ScTa2Ru3 (space group P4/mmm); r2SCAN; CIELAB lightness L* 77; CIELAB a* -1; b* value -1; CIELAB chroma 1